Computed values

Within DFT-PBE, Pr2Co2Al [Immm] is found to have a volume of the unit cell (10 atoms) of 203.2 Å³.
Within DFT-r2SCAN, Ga3AlP2Sb2 [R3m] is found to have a volume of the unit cell (hexagonal axes) of 589.7 Å³ and a number of formula units Z of 3.
Within DFT-r2SCAN, β-Si3N4 [P63/m] is found to have a volume of the unit cell (Z = 2) of 145.6 Å³ and a volume per atom of 10.40 Å³.
Within DFT-r2SCAN, MnHf14ZrO32 [P1] is found to have a volume of the unit cell of 549.1 Å³ and a number of atoms in the cell of 48.